Formula, Space group, System, Functional, Remark, Result
Be on a Cd₂SeTe (001) substrate, -, -, DFT-r2SCAN, -, interface energy 1.57 J/m²
tetragonal ZrOS, P4/nmm, -, DFT-r2SCAN, -, net moment 0.00 μB per atom
MnBr2, R-3m, -, r2SCAN+U+rVV10, -, nearest neighbours (Mn–Br) 2.70 Å
Ba₂GeTe₂S₂, P2₁/m, "(104̄) face, Ba₀.₅Te₀.₅ (out of Ba₂GeTe₂S₂) termination above half a plane of Ba₂GeTe₂S₂, Ba₁.₅GeTe₁.₅S₂ (out of Ba₂GeTe₂S₂) and Ba₂GeTe₂S₂", r2SCAN+rVV10, -, tensile surface stress averaged over directions 0.2 N/m
CoIr3, Pm-3m, -, DFT-r2SCAN, -, "sizes of spin moments (with spin-orbit coupling, Co) 2.00 μB"
Fe₁₁O₁₂, P1̄, -, r2SCAN+U, -, mean Bader basin volume (Fe) 8.8 Å³; mean Bader basin volume (O) 11.7 Å³
Hf₄CS₅, C2/m, -, DFT-r2SCAN, -, "electrons per atom (filled shells, Hf 5d) 2.8; electrons per atom (filled shells, C 2p) 3.4; band centre from the Fermi level (filled shells, C 2p) -3.75 eV; electrons per atom (filled shells, S 3p) 4.6; band centre from the Fermi level (filled shells, S 3p) -3.84 eV"
YAgBi₂S₅, Cmc2₁, -, r2SCAN+rVV10, without LO-TO splitting, top optical phonon 330 cm⁻¹
CaCo₂AsP, I4mm, -, HISS, -, density of states within about 0.2 eV of the Fermi level 0.259 states/eV per atom; spin polarisation near the Fermi level 12.53 %; largest spin moment on one atom 0.969 μB
MgRuGa, Pmmm, -, HISS, -, lowest optical phonon at the zone centre (negative if imaginary) 156.4 cm⁻¹
Pt₅AlP, P4/mmm, -, DFT-PBEsol, -, volume 14.8 Å³ per atom
Y₆SnP₂Te₃, C2/m, -, r2SCAN+rVV10, -, reflectance (450 nm) 31 %; reflectance (550 nm) 30 %; reflectance (633 nm) 33 %; reflectance (650 nm) 33 %